DFT results

Ru$_5$Zr$_3$B$_2$ (space group P4/mbm) by DFT (r2SCAN) -> average net Bader charge per Zr atom 1.62 e, average net Bader charge per Ru atom -0.84 e, average net Bader charge per B atom -0.33 e
Zn$_2$Pd$_2$MgBa (space group P$\bar{3}$m1) by DFT (r2SCAN) -> average net Bader charge per Ba atom 1.24 e, average net Bader charge per Mg atom 1.57 e, average net Bader charge per Pd atom -1.25 e, average net Bader charge per Zn atom -0.15 e
Pu$_2$CeCa$_3$N$_6$ (space group C2/m) by DFT (r2SCAN) -> average net Bader charge per Ca atom 1.46 e, average net Bader charge per Ce atom 1.96 e, average net Bader charge per Pu atom 2.00 e, average net Bader charge per N atom -1.72 e
SnAl$_4$Pd$_3$La$_2$ (space group P$\bar{4}$m2) by DFT (r2SCAN) -> average net Bader charge per La atom 1.51 e, average net Bader charge per Pd atom -2.28 e, average net Bader charge per Al atom 1.24 e, average net Bader charge per Sn atom -1.17 e
Al$_{13}$Zn$_3$ (space group Amm2) by DFT (r2SCAN) -> average net Bader charge per Zn atom -0.54 e, average net Bader charge per Al atom 0.12 e
InIrRhNb (space group I$\bar{4}$m2) by DFT (r2SCAN) -> average net Bader charge per Nb atom 1.41 e, average net Bader charge per Rh atom -0.71 e, average net Bader charge per Ir atom -1.22 e, average net Bader charge per In atom 0.53 e
Cu$_2$SmLiP$_2$ (space group P$\bar{3}$m1) by DFT (r2SCAN) -> average net Bader charge per Li atom 0.86 e, average net Bader charge per Sm atom 1.66 e, average net Bader charge per Cu atom 0.05 e, average net Bader charge per P atom -1.31 e
WRb$_2$ClF$_6$ (space group P1) by r2SCAN+U -> average net Bader charge per Rb atom 0.91 e, average net Bader charge per W atom 3.19 e, average net Bader charge per Cl atom -0.83 e, average net Bader charge per F atom -0.70 e
Cr$_2$PaB$_6$ (space group Immm) by DFT (r2SCAN) -> average net Bader charge per Pa atom 1.72 e, average net Bader charge per Cr atom 0.90 e, average net Bader charge per B atom -0.59 e
Y2Zr (space group C2/m) by DFT (r2SCAN) -> average net Bader charge per Y atom 0.76 e, average net Bader charge per Zr atom -1.53 e
In$_3$AuLa (space group I4mm) by DFT (r2SCAN) -> average net Bader charge per La atom 1.54 e, average net Bader charge per Au atom -1.30 e, average net Bader charge per In atom -0.08 e
Co4PtIn5 (space group P4/mmm) by DFT (r2SCAN) -> average net Bader charge per Co atom -0.27 e, average net Bader charge per Pt atom -0.93 e, average net Bader charge per In atom 0.40 e
RbC$_3$O$_3$ (space group C2/m) by DFT (r2SCAN) -> average net Bader charge per Rb atom 0.90 e, average net Bader charge per C atom 0.89 e, average net Bader charge per O atom -1.19 e
Y3ZrAg2 (space group P4/mmm) by DFT (r2SCAN) -> average net Bader charge per Y atom 1.38 e, average net Bader charge per Zr atom -0.98 e, average net Bader charge per Ag atom -1.58 e
TiRbCsF$_6$ (space group P312) by DFT (r2SCAN) -> average net Bader charge per Cs atom 0.95 e, average net Bader charge per Rb atom 0.92 e, average net Bader charge per Ti atom 2.54 e, average net Bader charge per F atom -0.74 e
Bi$_3$B$_7$O$_{12}$ (space group P$\bar{1}$) by DFT (r2SCAN) -> average net Bader charge per Bi atom 0.77 e, average net Bader charge per B atom 2.44 e, average net Bader charge per O atom -1.61 e
PtCaAs (space group P$\bar{6}$m2) by DFT (r2SCAN) -> average net Bader charge per Ca atom 1.47 e, average net Bader charge per Pt atom -1.01 e, average net Bader charge per As atom -0.47 e
VRh$_2$Ge (space group I4/mmm) by DFT (r2SCAN) -> average net Bader charge per Rh atom -0.65 e, average net Bader charge per V atom 1.20 e, average net Bader charge per Ge atom 0.09 e
AgMgLa (space group P$\bar{6}$2m) by DFT (r2SCAN) -> average net Bader charge per La atom 1.26 e, average net Bader charge per Mg atom 1.06 e, average net Bader charge per Ag atom -2.32 e
VLi$_2$NaSe$_4$ (space group I$\bar{4}$2m) by r2SCAN+rVV10 -> average net Bader charge per Na atom 0.87 e, average net Bader charge per Li atom 0.89 e, average net Bader charge per V atom 1.49 e, average net Bader charge per Se atom -1.03 e
TlBiS$_2$O$_8$ (space group R$\bar{3}$) by DFT (r2SCAN) -> average net Bader charge per Tl atom 0.89 e, average net Bader charge per Bi atom 2.20 e, average net Bader charge per S atom 4.06 e, average net Bader charge per O atom -1.40 e
Ti3Ni3GeSi2 (space group P-62m) by DFT (r2SCAN) -> average net Bader charge per Ti atom 1.42 e, average net Bader charge per Ni atom -0.62 e, average net Bader charge per Ge atom -0.62 e, average net Bader charge per Si atom -0.88 e
Co$_2$La$_7$SrLiO$_{16}$ (space group P1) by r2SCAN+U -> average net Bader charge per Li atom 0.89 e, average net Bader charge per Sr atom 1.59 e, average net Bader charge per La atom 2.11 e, average net Bader charge per Co atom 1.60 e, average net Bader charge per O atom -1.28 e
Sn$_2$GaFe$_3$ (space group P6/mmm) by DFT (r2SCAN) -> average net Bader charge per Fe atom -0.01 e, average net Bader charge per Ga atom 0.03 e, average net Bader charge per Sn atom 0.01 e
Bi$_3$Sb (space group Pmm2) by r2SCAN+rVV10 -> average net Bader charge per Bi atom 0.08 e, average net Bader charge per Sb atom -0.23 e
Au$_2$Lu$_5$Te$_2$ (space group Cmce) by r2SCAN+rVV10 -> average net Bader charge per Lu atom 1.61 e, average net Bader charge per Au atom -2.52 e, average net Bader charge per Te atom -1.51 e
Pt$_2$Rh$_3$V$_3$ (space group Immm) by DFT (r2SCAN) -> average net Bader charge per V atom 1.15 e, average net Bader charge per Rh atom -0.73 e, average net Bader charge per Pt atom -0.64 e
Sn$_6$Fe$_4$Ca (space group Fmm2) by DFT (r2SCAN) -> average net Bader charge per Ca atom 1.36 e, average net Bader charge per Fe atom -0.09 e, average net Bader charge per Sn atom -0.17 e
TlBiCdBr6 (space group P-31c) by r2SCAN+rVV10 -> average net Bader charge per Tl atom 0.72 e, average net Bader charge per Bi atom 1.53 e, average net Bader charge per Cd atom 1.10 e, average net Bader charge per Br atom -0.56 e
ZrIrP (space group P21/m) by DFT (r2SCAN) -> average net Bader charge per Zr atom 1.70 e, average net Bader charge per Ir atom -0.85 e, average net Bader charge per P atom -0.84 e
CoU2S5 (space group C2/c) by DFT (r2SCAN) -> average net Bader charge per Co atom 0.76 e, average net Bader charge per U atom 2.14 e, average net Bader charge per S atom -1.01 e
SnHgCuAgS$_4$ (space group I$\bar{4}$) by DFT (r2SCAN) -> average net Bader charge per Ag atom 0.42 e, average net Bader charge per Cu atom 0.56 e, average net Bader charge per Hg atom 0.59 e, average net Bader charge per Sn atom 1.54 e, average net Bader charge per S atom -0.78 e